Calculated properties

[r2SCAN] HfO4Pd [Pca2_1]: ρ_calc = 8.85 g/cm3, decomposition energy ΔEd (compound minus competing phases) = 44 meV per atom, cohesive energy Ec = 5.72 eV atom⁻¹